First-principles data

Compound	Symmetry	Case	Method	Remark	Result
chalcopyrite MgSiAs2	I-42d	As on Si's site	r²SCAN with HSE06 band edges	-	emission linewidth at 300 K for hole capture by the 0 charge state 0.24 eV
rubidium titanyl phosphate (RbTiO(PO₄))	Pna2₁	-	r²SCAN+D4	-	elastic modulus C33 176 GPa; elastic modulus C44 58.4 GPa; elastic modulus C66 48.5 GPa
MgGeSe2	P-3m1	-	r²SCAN + spin-orbit coupling	The undoped crystal's own electrons and holes change the coefficient by 10 μV/K or more up to 10¹⁸ per cm³ at 900 K, and the second set's often at heavier doping and lower temperature too. Those values hang on the gap, and on giving electrons and holes the same relaxation time. r2SCAN usually makes a gap too narrow. HSE06 gives these bands a gap of 1.33 eV	intrinsic electrical conductivity divided by the relaxation time at 600 K 0.00013 ×10¹⁸ per Ω m s; intrinsic electrical conductivity divided by the relaxation time at 900 K 0.010 ×10¹⁸ per Ω m s
Co4Zn3Sn	I4/mmm	-	DFT (LDA)	-	bulk modulus K 201 GPa
Ti₆PtTe₂	P-62m	-	DFT (r2SCAN)	metallic, and in good metals electrons carry most of the heat	κ_el at 300 K from the Wiedemann–Franz relation 12 W/m-K; B/G ratio 2.26; longitudinal sound velocity 5.30 km/s; transverse acoustic velocity 2.80 km/s; average elastic wave velocity v_m 3.13 km/s; Debye temperature 355 K; minimum lattice thermal conductivity 0.88 W/m-K
KCuZrS₃	Cmcm	holes	HSE06 + spin-orbit coupling	-	thermoelectric power at 600 K and a carrier density of 1e+18 cm⁻³ 590 μV K⁻¹; thermoelectric power at 600 K and a carrier density of 1e+19 cm⁻³ 392 μV K⁻¹; thermoelectric power at 600 K and a carrier density of 1e+20 cm⁻³ 199 μV K⁻¹; thermoelectric power at 600 K and a carrier density of 1e+21 cm⁻³ 65 μV K⁻¹
Ba₅Rh₁₄B₁₀	Fmmm	-	DFT (r2SCAN)	-	net spin moment 0.0 μB per atom
Ag₂BeGeS₄	I-4	missing sulfur atom (v_S), growth conditions most conducive to defect formation	r²SCAN with HSE06 band edges	-	formation energy in the +2 charge state with the Fermi level at the valence band maximum 0.41 eV; formation energy in the +1 charge state with the Fermi level at the valence band maximum 1.31 eV; formation energy in the 0 charge state with the Fermi level at the valence band maximum 1.33 eV
K₃SmGa₃B₁₂S₁₂I	P6₃22	-	DFT (r2SCAN)	-	F_vib including zero-point energy at 50 K 75 meV atom⁻¹; F_vib including zero-point energy at 100 K 71 meV atom⁻¹; F_vib including zero-point energy at 200 K 59 meV atom⁻¹; F_vib including zero-point energy at 298 K 39 meV atom⁻¹; F_vib including zero-point energy at 600 K -56 meV atom⁻¹; F_vib including zero-point energy at 1000 K -236 meV atom⁻¹
CaPdGa₅	P4/mmm	-	DFT (r2SCAN)	-	spectral reflectance R(λ) at 450 nm 65 %; spectral reflectance R(λ) at 550 nm 73 %; spectral reflectance R(λ) at 633 nm 70 %; spectral reflectance R(λ) at 650 nm 69 %
samarium arsenate (SmAsO₄)	I4₁/a	electrons	hybrid DFT (HSE06)	-	maximum power factor per unit relaxation time (PF/τ) at 300 K 20 ×10¹⁰ W/(m K² s); maximum power factor per unit relaxation time (PF/τ) at 600 K 52 ×10¹⁰ W/(m K² s); maximum power factor per unit relaxation time (PF/τ) at 900 K 76 ×10¹⁰ W/(m K² s)
ScB₁₂(111) on top of SnS(100)	-	-	r²SCAN+rVV10	-	shortest distance across the interface 1.94 angstrom; interface dipole Δ 1.40 eV
MoHgInF6	P312	-	r²SCAN+rVV10	doubtful: it relaxed to a cell whose proportions differ from the given one's by over 8%	highest spin moment of any atom 0.654 μ_B
RaMn₂F₆	P-31m	-	r²SCAN+U	-	modulus of the Mn atomic spin moment with SO coupling 4.27 μ_B; total spin magnetic moment with spin-orbit coupling 10.00 μB per formula unit
LaEuRu₄Si₄	P4/mmm	-	DFT (r2SCAN)	-	magnetisation μ_0M 0.46 T; spin polarisation P(E_F) 30 %
Cu₂InGaS₄	I-4	magnesium substituting for gallium (Mg_Ga), growth conditions most conducive to defect formation	r²SCAN with HSE06 band edges	-	formation energy in the 0 charge state with the Fermi level at the valence band maximum 0.97 eV